Simulation summary

Compound	Space group	Case	Method	Remark	Result
Ta3CrBa4O12	No. 229	-	r2SCAN+U	-	computed whole band gap of the insulating spin 3.20 eV
CTe2	No. 205	at 6 GPa	r2SCAN+D3(BJ)	without LO-TO splitting	top optical phonon 1100 cm-1
Sc6C2OS3	C2/m	-	DFT-r2SCAN	-	field gradient Vzz (C) 0.09 ×10²¹ V/m²; field gradient's asymmetry (C) 0.11; field gradient Vzz (O) -0.30 ×10²¹ V/m²; field gradient's asymmetry (O) 0.20; quadrupole coupling size (O) 0.187 MHz; highest NQR line (O) 0.056 MHz
Ta7Ni	I4/mmm	-	PET-OMat-S (machine-learned potential)	-	lowest optical phonon at the zone centre (negative if imaginary) 96.23 cm⁻¹